Within PET-OMat-S (machine-learned potential), Sr3Ag2Cd2P4 (P-3m1) is found to have a unit cell volume of 264.7 Å³ and a number of formula units Z of 1.